Calculated properties

When F-43m GaSb(110) deposited on Ia-3 Y2O3(110) is calculated with r2SCAN+rVV10 with HSE06 band edges, the VBM of GaSb relative to Y2O3 is 2.74 eV and the CBM of GaSb relative to Y2O3 is -2.33 eV.
We ran r²SCAN on Ca4Ag3Au (Pmm2, orthorhombic) and found that its 3d-projected local density of states at the Fermi level per eV per calcium atom is 0.57, its 4d-projected local density of states at the Fermi level per eV per silver atom is 0.029 and its 5d-projected local density of states at the Fermi level per eV per gold atom is 0.042.
We ran r2SCAN+U on ZnPuO4 (Pnc2, orthorhombic) and found that its magnetic moment on the plutonium atom is 1.89 μ_B.
When tetragonal silver cadmium iodide (I-42m, tetragonal) is calculated with r2SCAN+rVV10, the ΔEf is -0.4 eV per atom.
We ran r²SCAN on pyrite-type palladium pernitride (Pa-3, cubic) and found that its G is 41.1 GPa, its elastic modulus is 103 GPa, its ν is 0.25, its density is 7.02 g/cm^3, its K is 67.5 GPa and its universal anisotropy factor AU is 0.11.
We ran r²SCAN on Lu5Mg24 (I-43m, cubic) and found that its calculated energy band gap is 0.0 eV.
When melt-quenched amorphous Si0.31B0.34C0.16N0.19 (density 2.394 g/cm³) is calculated with r2SCAN+rVV10 (remark: a learned potential made the glass), the Young's modulus E is 181 GPa, the average bond distance is 1.820 angstrom, the energy of formation from the elements is -0.101 eV per atom and the mean normal stress (positive in compression) is -3.8 GPa.
When Pd4Mg3Al (P4/mmm) (P4/mmm order with 33% unlike pairs) is calculated with EAM (force field), the atomic volume is 18 A^3/atom.
When a Sn atom occupying a Fe lattice site in Heusler Co2FeSi (25% Sn doping) is calculated with PBEsol+DMFT, the highest long-lived on-site d-electron moment in the paramagnetic (PM) phase is 2.462 μ_B and the maximum short-time (τ = 0) d-shell moment is 2.675 μ_B.
We ran r²SCAN on Mn2VAl (Fm-3m, cubic) and found that its ΔEf is -0.4 eV per atom.
When ScTi3N4 (Cmmm, orthorhombic) is calculated with r²SCAN, the ΔEf is -2.0 eV per atom.
We ran r2SCAN+rVV10 shifted to the HSE06 gap on NpSn2F8 (C2/m) and found that its refractive index n for 589 nm light polarised at 5° to the c axis is 1.80, its refractive index along the b axis at 589 nm is 1.81 and its refractive index (589 nm, nearly ⊥ bc plane) is 1.84.